Simulation summary

[r2SCAN] Hf6FePb2 [P-62m], (0001) surface (remark: on (0001), with the saddle 1.04 eV below the gas): r2SCAN H2O(g) dissociative chemisorption barrier = 0.00 eV